Computed values

compound; space group; functional; remark; enthalpy of formation [eV/atom]
cubic Cu6GeWS8; F-43m, #216; r2SCAN; -; -0.48
cubic Na2TlSbSe3; P2_13, #198; r²SCAN+rVV10; -; -0.74
orthorhombic Ba4Ti3Si3O16; Cmc2_1, #36; r2SCAN; -; -3.29
monoclinic RbK2As7; Cc, #9; r2SCAN; -; -0.46
trigonal Ra2BeF6; P-3m1, #164; r2SCAN; -; -3.80
RaCu2; P6/mmm; r2SCAN; -; 0.10
trigonal Y2SbI2; P-3m1, #164; r²SCAN+rVV10; -; -1.50
Cs2KCoF6; Fm-3m; r²SCAN+U; -; -2.78
hexagonal CoPdGe; P-62m, #189; LDA; doubtful: it includes the strain energy of another functional's geometry; -0.28
orthorhombic BiSbO2S; Cmcm, #63; r2SCAN; -; -1.02
orthorhombic NaVCl3; Pnnm, #58; PBE; -; -1.40
trigonal tungsten hexaiodide (WI6); P-31m, #162; rev-vdW-DF2; -; -0.07
trigonal Mn3Nb6O11; P-3m1, #164; r²SCAN+U; -; -2.46
tetragonal TiWRuIr; P4mm, #99; LDA; doubtful: it includes the strain energy of another functional's geometry; -0.18
orthorhombic indium(I) tetrafluoroborate (InBF4); Pbcn, #60; r²SCAN+rVV10; -; -2.73
monoclinic LiCoSbO4; P2_1/m, #11; r²SCAN+U; -; -1.68